| crystal | symmetry | functional | result |
|---|---|---|---|
| Y4RuSn | #15 | r2SCAN | saturation magnetic polarisation J_s 0.041 T; spin polarization P at the Fermi energy 8 % |
| BaYBi | #139 | r2SCAN+rVV10 | saturation magnetic polarisation J_s 0.11 T; spin polarization P at the Fermi energy 55 % |
| K3U2TiS6 | C2/m | r2SCAN | saturation magnetic polarisation J_s 0.27 T; spin polarization P at the Fermi energy 100 % |
| Ca2CrH6 | Fm-3m | r2SCAN | saturation magnetic polarisation J_s 0.25 T; spin polarization P at the Fermi energy -100 % |
| Cs2RbAmF6 | #166 | r2SCAN | saturation magnetic polarisation J_s 0.29 T |
| BaSrCrSnO6 | #216 | r2SCAN+U | saturation magnetic polarisation J_s 0.18 T |
| ZrNi2Ir | #59 | r2SCAN | saturation magnetic polarisation J_s 0.12 T; spin polarization P at the Fermi energy -48 % |
| C12H16N4NiO4S | #15 | r2SCAN+rVV10 | saturation magnetic polarisation J_s 0.066 T |